Formula  Space group  Functional  Remark  Result
NiV2O6  C2/m  r2SCAN+U  the magnetic order is undecided  magnetic moment 0.00 μB/formula unit
CaScPt2  Fm-3m  DFT-PBEsol  -  net magnetic moment 0.00 μB/formula unit
cubic LaOF  F-43m  DFT (r2SCAN)  -  total magnetic moment per formula unit 0.00 μB
Ba4Pt  P2/m  r2SCAN+rVV10  the magnetic order is undecided  total magnetic moment per formula unit 0.42 μB
Mn2NiPt9  P-3m1  v2-sregTM  another spin order may be lower  total spin moment 9.88 μB/formula unit
Ba4SrLa3Zn3TaO15  P6_3mc  DFT (r2SCAN)  -  total magnetization 0.00 μB per formula unit
Sc2ZrMoN4  Pmmn  DFT (r2SCAN)  -  total spin moment 0.00 μB/formula unit
NiSc2S4  Fd-3m  DFT-PBEsol  not the ground state  total spin moment per formula unit 1.59 μB
ZnMnTi(PO4)3  Cc  r2SCAN+U  -  total magnetic moment 4.00 μB/formula unit
Co2SiO4  Pnma  B3LYP  -  magnetic moment 1.50 μB per formula unit
Sc2CrN2O2  P-6m2  LAK  another spin order may be lower  magnetic moment per formula unit 1.63 μB
PdAuTe4  P2/m  r2SCAN+rVV10  -  total magnetic moment per formula unit 0.00 μB
Cd2Pa2O7  Fd-3m  r2SCAN+rVV10  -  total magnetic moment 0.00 μB per formula unit
MnSnNi6  Fm-3m  PBEsol+SOC  another spin order may be lower  total spin moment 4.85 μB per formula unit
TmAu2  I4/mmm  DFT (r2SCAN)  other calculations of this phase find no net moment  magnetic moment 1.58 μB per formula unit
LiNiSn  F-43m  DFT (r2SCAN)  -  total spin moment 0.00 μB per formula unit
Cs2MgSn  P3_121  DFT (r2SCAN)  -  total spin moment per formula unit 0.00 μB
Fe2Rh4Pt3  C2/m  TM  not the ground state  magnetic moment 7.50 μB/formula unit
Mg3TiO5  Cmme  DFT (r2SCAN)  -  total spin moment 0.00 μB/formula unit
BaMgAs2S5  C2  r2SCAN+rVV10  -  net moment per formula unit 0.00 μB
Fe5GeB2  I4/mcm  DFT (r2SCAN)  -  net magnetic moment 11.67 μB/formula unit
Hf4Mo4C7N  P6_3mc  DFT (r2SCAN)  -  net magnetic moment 0.00 μB per formula unit
Y5Mg24  I-43m  DFT (r2SCAN)  -  magnetic moment per formula unit 0.00 μB
Li2CdSnS4  I-42m  r2SCAN+rVV10  -  total magnetic moment per formula unit 0.00 μB
La3Al2Sn2  Immm  DFT (r2SCAN)  -  net magnetic moment 0.00 μB per formula unit
HfIr2B2  Fddd  DFT (r2SCAN)  -  total magnetic moment 0.00 μB/formula unit
Zn15Sn16BSb32  P-4  DFT-PBEsol  -  total magnetization 0.00 μB per formula unit
WTeBr4  I4  r2SCAN+D4  -  magnetic moment 0.00 μB/formula unit
TiReS3Se  P3m1  PBE+D3(BJ)  another spin order may be lower  net moment 0.70 μB/formula unit
Gd3Si7  Cmmm  DFT (r2SCAN)  another spin order may be lower  magnetic moment per formula unit 21.05 μB
Ag3CdNiSe4  P-43m  SCAN  another spin order may be lower  total magnetization 1.21 μB per formula unit
rock salt NpSb  -  HSE12s  -  net magnetic moment 3.81 μB/formula unit